{"compound": "Ba4MgSn3O12", "space_group": "Im-3m", "method": "r²SCAN", "first-neighbor distance r(Sn–O) [Å]": 2.03, "first-neighbor distance r(Mg–O) [Å]": 2.11, "first-neighbor distance r(Ba–O) [Å]": 2.93}
{"compound": "PuCCl", "space_group": "C2/m, no. 12", "method": "r2SCAN+rVV10", "nearest-neighbour spacing d(C–C) [Å]": 1.34, "first-neighbor distance r(Pu–C) [Å]": 2.32, "first-neighbor distance r(Pu–Cl) [Å]": 2.80}